Simulation summary

When CoNi4 (I4/mmm, tetragonal) is calculated with SevenNet-l3i5 (machine-learned potential) (remark: without LO-TO splitting), the ω_max(Γ) is 330 cm-1.
When As2Rb2S6Zr (P-3, trigonal) is calculated with r2SCAN+rVV10 (remark: without LO-TO splitting), the ω_max(Γ) is 390 cm-1.
We ran MACE-MPA-0 (machine-learned potential) on Ba2Br2O2Zn (C2/m, monoclinic) (remark: without LO-TO splitting) and found that its ω_max(Γ) is 670 cm-1.
When Zr4Mn (I4/m) is calculated with DFT-PBEsol (remark: without LO-TO splitting), the ω_max(Γ) is 215 cm-1.
When Ni3Sn-type Ni3Zr is calculated with DFT-r2SCAN (remark: without LO-TO splitting), the ω_max(Γ) is 263 cm-1.
When La2O6ZnZr (R-3, rhombohedral) is calculated with DFT-r2SCAN (remark: has imaginary modes; without LO-TO splitting), the ω_max(Γ) is 700 cm-1.
When MgNi2O4 (Cmcm, orthorhombic) is calculated with r2SCAN+U (remark: has imaginary modes; without LO-TO splitting), the ω_max(Γ) is 622 cm-1.
We ran PET-OMat-S (machine-learned potential) on AsP2Sc4Te (Cmmm, orthorhombic) (remark: without LO-TO splitting) and found that its ω_max(Γ) is 292 cm-1.
We ran DFT-HSE06 on FeRh2Ta (P4/mmm, tetragonal) (in the TaRuRh2 lattice) (remark: doubtful; without LO-TO splitting) and found that its ω_max(Γ) is 259 cm-1.
When Ag3N5O6 (Cmc21, orthorhombic) is calculated with DFT-r2SCAN (remark: without LO-TO splitting), the ω_max(Γ) is 2139 cm-1.
When NiAs-type titanium(II) selenide (+1% (11-20) biaxial strain) is calculated with DFT-HSE06 (remark: without LO-TO splitting), the ω_max(Γ) is 273 cm-1.
When Cu4HfPt (F-43m, cubic) is calculated with SevenNet-l3i5 (machine-learned potential) (remark: without LO-TO splitting), the ω_max(Γ) is 321 cm-1.
We ran PET-MAD-S 1.6 (machine-learned potential) on Al2AsIn2P3 (P-4m2, tetragonal) (under uniaxial strain of +1.5% in the [110] direction) (remark: without LO-TO splitting) and found that its ω_max(Γ) is 418 cm-1.
When Al2B2O7Sr (R32, rhombohedral) is calculated with DFT-r2SCAN (remark: without LO-TO splitting), the ω_max(Γ) is 1289 cm-1.
We ran DFT-PBEsol on Ta8Mo (I4/mmm) (remark: without LO-TO splitting) and found that its ω_max(Γ) is 185 cm-1.
We ran PET-OMat-S (machine-learned potential) on RhSc4Zr (P4/mmm, tetragonal) (remark: without LO-TO splitting) and found that its ω_max(Γ) is 260 cm-1.